Simulation summary

We ran EAM (force field) on L12 Ti3Al [Pm-3m] and found that its energy of mixing from Al and Ti in the Fm-3m structure is -296.1 meV/atom.